Within DFT-r2SCAN, SnIr₂LaSi in P4/nmm is found to have a bulk modulus of 159 GPa.